{"compound": "Rb2CaH4(001)/trigonal SiO2(01-11) junction", "method": "r2SCAN+rVV10", "shortest distance across [Å]": 1.47}
{"compound": "Ba5Bi2OTe", "space_group": "P4/mmm", "method": "HSE06 hybrid DFT", "density [g/cm³]": 5.860, "mean distance to the nearest neighbour [Å]": 3.170, "lattice constant a [Å]": 5.238, "lattice constant c [Å]": 12.89, "mean distance from the Bi site to its 9 nearest neighbours [Å]": 3.734}
{"compound": "glassy Ge0.24Si0.16Sb0.15Te0.45", "method": "r2SCAN+rVV10", "remark": "a learned potential made the glass; its conductivities tend to be high", "Cahill-Pohl minimum thermal conductivity at 300 K [W/(m K)]": 0.31, "Cahill-Pohl minimum thermal conductivity at high temperature [W/(m K)]": 0.31, "longitudinal speed of sound [km/s]": 2.66, "transverse speed of sound [km/s]": 1.47}
{"compound": "beta-Ca3N2", "system": "temperature: 300 K", "method": "r2SCAN meta-GGA", "lattice thermal conductivity (a) [W/(m K)]": 7.0, "lattice thermal conductivity (b) [W/(m K)]": 7.0, "lattice thermal conductivity (c) [W/(m K)]": 8.2}
{"compound": "Ag(111)/NaBiO3(0001) stack", "method": "r2SCAN+rVV10 with HSE06 band edges", "remark": "this method failed a lab check: a barrier's change between two metals on one substrate", "electron barrier [eV]": -0.271, "hole barrier [eV]": 2.91}
{"compound": "NbRuBa2O6", "space_group": "Fm-3m, #225", "method": "r2SCAN meta-GGA", "Curie temperature [K]": 340, "mean field temperature [K]": 440, "Curie Weiss temperature [K]": 440, "magnon bandwidth [meV]": 318}
{"compound": "In4TiSc3", "space_group": "P4/mmm, #123", "method": "r2SCAN meta-GGA", "energy of formation [eV per atom]": -0.47}
{"compound": "MgZn3Sb3", "space_group": "R-3", "system": "121Sb Mössbauer spectrum", "method": "r2SCAN meta-GGA", "isomer shift against InSb (Sb) [mm/s]": 0.00, "quadrupole coupling (Sb) [mm/s]": -2.07, "field gradient Vzz (Sb) [×10²¹ V/m²]": 4.73, "field gradient's asymmetry (Sb)": 0.81}
{"compound": "C12H8AgF6N6P", "space_group": "P-1, #2", "method": "r2SCAN+rVV10", "remark": "has imaginary modes; without LO-TO splitting", "top optical phonon [cm⁻¹]": 3229}
{"compound": "CeCaLi2F8", "space_group": "I-4, #82", "method": "HSE06 hybrid DFT", "theoretical band gap [eV]": 4.81}
{"compound": "ZnSb2O9P2", "space_group": "P212121, #19", "method": "HSE06 hybrid DFT", "theoretical least direct gap [eV]": 5.09, "theoretical band gap with spin-orbit coupling [eV]": 5.04, "theoretical least direct gap with spin-orbit coupling [eV]": 5.04}
{"compound": "amorphous Si0.7Mg0.3O1.7 on GaN", "method": "dielectric-dependent PBE0", "remark": "a learned potential made the glass", "theoretical insulator gap [eV]": 8.44}